{"formula": "Zr2Si2AsTe", "sg": "P4/nmm, tetragonal", "xc": "r2SCAN", "total magnetic moment [μB per formula unit]": 0.00}
{"formula": "Th2BaSi6", "sg": "P6/mmm, hexagonal", "xc": "r2SCAN", "total magnetic moment [μB per formula unit]": 0.00}
{"formula": "VSi3C3H2S2", "sg": "P3m1, trigonal", "xc": "r2SCAN", "remark": "the magnetic order is undecided", "total magnetic moment [μB per formula unit]": 0.72}
{"formula": "WFeHg2O6", "sg": "Imm2, orthorhombic", "xc": "r2SCAN+U", "total magnetic moment [μB per formula unit]": 0.00}
{"formula": "Bi3GaAg3Sc", "sg": "Cm, monoclinic", "xc": "r2SCAN+rVV10", "total magnetic moment [μB per formula unit]": 0.00}
{"formula": "CrCuO2", "sg": "R-3m, rhombohedral", "xc": "r2SCANh", "remark": "in its own antiferromagnetic order", "total magnetic moment [μB per formula unit]": 0.00}
{"formula": "Au2SiS3", "sg": "P21/c, monoclinic", "xc": "r2SCAN", "total magnetic moment [μB per formula unit]": 0.00}
{"formula": "YTe2", "sg": "C2/m, monoclinic", "xc": "r2SCAN", "total magnetic moment [μB per formula unit]": 0.00}
{"formula": "Ag5I4Cl", "sg": "R3m, rhombohedral", "xc": "r2SCAN+rVV10", "total magnetic moment [μB per formula unit]": 0.00}
{"formula": "CsCu2Cl3", "sg": "Cmcm", "xc": "r2SCAN+rVV10", "total magnetic moment [μB per formula unit]": 0.00}
{"formula": "MgHfAlB6", "sg": "P6mm", "xc": "r2SCAN", "total magnetic moment [μB per formula unit]": 0.00}
{"formula": "V3MgO8", "sg": "C2/m, monoclinic", "xc": "PBEsol", "total magnetic moment [μB per formula unit]": 1.00}
{"formula": "PtYLiGe", "sg": "F-43m, cubic", "xc": "r2SCAN", "total magnetic moment [μB per formula unit]": 0.00}
{"formula": "RuMoNb3", "sg": "I4mm, tetragonal", "xc": "r2SCAN+rVV10", "total magnetic moment [μB per formula unit]": 0.00}
{"formula": "NiPt", "sg": "Amm2", "xc": "r2SCAN", "remark": "another spin order may be lower", "total magnetic moment [μB per formula unit]": 1.27}
{"formula": "MnBa2B2O6", "sg": "R-3m, rhombohedral", "xc": "LDA", "remark": "not the ground state", "total magnetic moment [μB per formula unit]": 5.00}